{"compound": "C15H13ClN2O3", "space_group": "P-1", "method": "r²SCAN+rVV10", "distance between the nearest hydrogen and oxygen atoms [Å]": 1.01, "distance between the nearest hydrogen and nitrogen atoms [Å]": 1.03, "distance between the nearest carbon and hydrogen atoms [Å]": 1.08, "distance between the nearest carbon and oxygen atoms [Å]": 1.23, "distance between the nearest carbon and nitrogen atoms [Å]": 1.29, "C–C nearest-neighbor distance [Å]": 1.38}